Calculated properties

Calculations on In1 Rb1 [Fd-3m] with optB88-vdW yield a unit cell volume (16 atoms) of 580.6 Å³. With RPBE, we obtain for CeB6 [Pm-3m] a unit cell volume (Z = 1) of 71.33 Å³ and a volume per atom of 10.19 Å³. With HSE, we obtain for Cs2HfI3Cl3 [Fmm2] (remark: doubtful: two programs disagree under PBEsol) a unit cell volume of 1500 Å³ and a number of formula units Z of 4. Calculations on Sn2GeSi9 [P3m1] with HISS yield a unit cell volume (Z = 1) of 266.3 Å³ and a volume per atom of 22.19 Å³.